DFT results

| Crystal | Space group | System | Functional | Remark | Surface energy [J/m2] | observed |
|---|---|---|---|---|---|---|
| cesium tetrabromogallate (CsGaBr4) | Pnma | (210)-oriented surface | r2SCAN | - | 0.07 | - |
| Ag6Al | C2/m | (001) surface, 12.6 Å film | mBEEF | doubtful: it includes the strain energy of another functional's geometry | 0.84 | - |
| ordered Sr1.5Ca0.5MnO4(110) | P4mm | - | r²SCAN+U | - | 1.12 | - |
| Fe6MnSi(001) | Cmmm | - | r2SCAN | - | 2.46 | - |
| chalcopyrite zinc tin diarsenide(211) | I-42d | - | r2SCAN | - | 0.69 | - |
| VCu3Te3Se(11-20) | R3m | top layer a half-occupied layer of Cu2Te2, then CuVTeSe | r2SCAN | - | 0.59 | - |
| YZr3 | P63/mmc | (0001) surface, 10.4 Å film | r2SCAN | - | 1.50 | - |
| ordered Ba2.5Ca0.5Mg2(110) | P4/mmm | 12.2 Å film | MACE-MPA-0 (machine-learned potential) | - | 0.33 | - |
| ordered AgIn0.5Ga0.5TeSe(11-1) | C2 | - | r²SCAN+rVV10 | - | 0.44 | - |
| InAg2Au(10-10) | P-3m1 | 13.1 Å film | PBEsol | - | 0.53 | - |
| CuB3P2S2 | P-4m2 | (110) surface | r2SCAN | - | 1.19 | - |
| AgPd2Ca2(100) | Immm | 8.9 Å film | PBEsol | - | 1.03 | - |
| tritin tetraoxide (Sn3O4) | Pbam | (100)-oriented surface, 18.2 Å film | PET-OMAD-S (machine-learned potential) | - | 0.28 | - |
| TaBa2Li3N4(10-1) | C2/c | top layer Ba, then N | r2SCAN | - | 0.63 | - |
| fcc copper(100) | - | top layer Cu, then Cu | r2SCAN | - | 1.76 | surface energy = 1.7 J/m² (single crystal, (100) face, 300 K) |
| ordered GdGa0.875Al0.125O3(1-10) | P-1 | - | r2SCAN | - | 1.44 | - |
| Dy2Be2GeO7 | P-421m | (100) surface, ending in O over Dy | r2SCAN | - | 1.32 | - |
| ordered CdSiSb1.5P0.5(001) | C2 | - | r2SCAN | may be polar | 0.64 | - |
| Ag2RhZr(100) | I4/mmm | 5.7 Å film | SG4 | - | 2.08 | - |
| SrCo(SeO4)2 | R-3 | (10-14) surface, ending in O over O and O | r²SCAN+U | - | 0.32 | - |
| Sc3O2N(001) | Immm | - | r2SCAN | - | 1.73 | - |
| Ga3Au4(110) | I4/mmm | top layer Ga3Au4, then Ga3Au4 | r2SCAN | - | 0.51 | - |
| SnIn2Au2Pd3(11-20) | R3m | 11.1 Å film | PBEsol | doubtful: the cells may differ in a second way, such as a distortion that only some of them made, so their differences needn't come from the stated change | 0.85 | - |
| SrBaSbI(11-20) | R3m | 4.9 Å film | PBEsol | - | 0.46 | - |
| Ag3AuF8 | C222 | (001) surface, ending in half a plane of AgF2 over Ag | r2SCAN | - | 0.37 | - |
| AlCo4MoTi2(112) | P4/mmm | - | r2SCAN | - | 2.50 | - |
| Pd2Au2AgCu2 | C2/m | (001) surface, 17.7 Å film | BEEF-vdW | - | 1.17 | - |
| HgCd2S3(100) | Cmc21 | 6.2 Å film | N12 | doubtful: it includes the strain energy of another functional's geometry | 0.32 | - |
| Cr2Zr(110) | I41/amd | top layer a half-occupied layer of Cr, then Zr | r2SCAN | - | 2.05 | - |
| Al7La2(001) | C2/m | - | r2SCAN | perhaps lowered by a distortion | 1.02 | - |
| OsGe2 | C2/m | (20-1) surface | r2SCAN | - | 1.21 | - |
| Nb3Te | Pm-3n | (321) surface | r²SCAN+rVV10 | - | 2.06 | - |